According to DFT-r2SCAN, ScCrO4Cl in C2/m has a total spin moment of 0.00 μB per formula unit.

According to DFT-HSE06, TaO(PO4) in Pnma, #62 has a total spin moment of 0.00 μB per formula unit.